DFT results

TmCoC2 (space group Amm2) by DFT (r2SCAN) => reflectance trough wavelength 530 nm, R$_{min}$ at the reflectivity dip 34 %
Fe2Rh3Al (space group Cmmm) by DFT (r2SCAN) => reflectance trough wavelength 480 nm, R$_{min}$ at the reflectivity dip 53 %
SnGe$_3$ (space group P-4m2) by DFT (r2SCAN) => reflectance trough wavelength 510 nm, R$_{min}$ at the reflectivity dip 42 %
Mg$_2$Ni$_2$Zn (space group Immm) by DFT (r2SCAN) => reflectance trough wavelength 440 nm, R$_{min}$ at the reflectivity dip 48 %
NaPbBi (space group Cmc2$_1$) by r2SCAN+rVV10 => reflectance trough wavelength 620 nm, R$_{min}$ at the reflectivity dip 53 %
Sc$_3$Zn$_7$Ga$_4$ (space group C2/m) by DFT (r2SCAN) => reflectance trough wavelength 400 nm, R$_{min}$ at the reflectivity dip 54 %
Ca$_4$AlP (space group P2/c) by DFT (r2SCAN) => reflectance trough wavelength 460 nm, R$_{min}$ at the reflectivity dip 26 %
Zr$_3$Co$_2$Au$_3$ (space group P-62m) by DFT (r2SCAN) => reflectance trough wavelength 550 nm, R$_{min}$ at the reflectivity dip 50 %
Cu$_3$Ni$_4$ZrO$_{12}$ (space group Im-3) by r2SCAN+U => reflectance trough wavelength 580 nm, R$_{min}$ at the reflectivity dip 18 %
Mg4IrZn (space group I4/mcm) by DFT (r2SCAN) => reflectance trough wavelength 400 nm, R$_{min}$ at the reflectivity dip 52 %
La4Te3S (space group Cmmm) by r2SCAN+rVV10 => reflectance trough wavelength 530 nm, R$_{min}$ at the reflectivity dip 16 %
CaAg$_4$Al$_2$ (space group I4/mmm) by DFT (r2SCAN) => reflectance trough wavelength 530 nm, R$_{min}$ at the reflectivity dip 60 %
Ca$_2$PdAuN (space group P4/mmm) by DFT (r2SCAN) => reflectance trough wavelength 450 nm, R$_{min}$ at the reflectivity dip 40 %
Sr$_3$Ag$_3$In$_8$ (space group Immm) by DFT (r2SCAN) => reflectance trough wavelength 680 nm, R$_{min}$ at the reflectivity dip 61 %
Y6Mg2ON (space group Fm-3m) by DFT (r2SCAN) => reflectance trough wavelength 420 nm, R$_{min}$ at the reflectivity dip 44 %
Ti4ZnC2Sb (space group P-6m2) by DFT (r2SCAN) => reflectance trough wavelength 410 nm, R$_{min}$ at the reflectivity dip 40 %
EuPtH$_6$ (space group R-3m) by DFT (r2SCAN) => reflectance trough wavelength 700 nm, R$_{min}$ at the reflectivity dip 13 %
SrBi (space group P6$_3$/mmc) by r2SCAN+rVV10 => reflectance trough wavelength 620 nm, R$_{min}$ at the reflectivity dip 33 %
Mg$_3$Au$_2$Bi (space group P4/mmm) by DFT (r2SCAN) => reflectance trough wavelength 520 nm, R$_{min}$ at the reflectivity dip 78 %
CaPdGa2Al (space group Imm2) by DFT (r2SCAN) => reflectance trough wavelength 440 nm, R$_{min}$ at the reflectivity dip 48 %
TiCu$_2$Au$_3$ (space group P4/mmm) by DFT (r2SCAN) => reflectance trough wavelength 460 nm, R$_{min}$ at the reflectivity dip 54 %
SrAgZn$_2$Sn (space group Imm2) by DFT (r2SCAN) => reflectance trough wavelength 560 nm, R$_{min}$ at the reflectivity dip 53 %
HfZr$_2$Zn (space group P4/mmm) by DFT (r2SCAN) => reflectance trough wavelength 460 nm, R$_{min}$ at the reflectivity dip 43 %
MgTiZn$_2$ (space group P4/mmm) by DFT (r2SCAN) => reflectance trough wavelength 720 nm, R$_{min}$ at the reflectivity dip 50 %